## Nb5Au3 in P4/mmm
MS1 results
remark: doubtful: it includes the strain energy of another functional's geometry
enthalpy of formation: -0.22 eV/atom

## Cs5P5Se12 in P-4
HSE06+D3 results
enthalpy of formation: -0.72 eV/atom

## Sr2NiOsO6 in R-3
r2SCAN+U results
enthalpy of formation: -2.16 eV/atom

## GaCrVO4Cl in C2/m
r2SCAN+U results
enthalpy of formation: -2.18 eV/atom

## Ni4GaAs3 in P-6m2
PET-OMat-S (machine-learned potential) results
enthalpy of formation: -0.29 eV/atom

## PdHBr6 in C2/m
rMS-RPBEl results
remark: doubtful: it includes the strain energy of another functional's geometry
enthalpy of formation: 0.04 eV/atom

## CdMg4S2Se3 in R3m
r2SCAN+rVV10 results
enthalpy of formation: -1.38 eV/atom

## Pd6SiAs in Pmc21
r²SCAN results
enthalpy of formation: -0.48 eV/atom

## Nb13In3 in Amm2
r²SCAN results
enthalpy of formation: -0.01 eV/atom

## MnRh5 in Cmmm
BEEF-vdW results
remark: doubtful: it includes the strain energy of another functional's geometry
enthalpy of formation: -0.07 eV/atom

## Sr2YLuAg2Se6 in Cm
r2SCAN-L results
remark: doubtful: it includes the strain energy of another functional's geometry
enthalpy of formation: -1.63 eV/atom

## BaCu4O4 in P4/nbm
r2SCAN+U results
enthalpy of formation: -1.13 eV/atom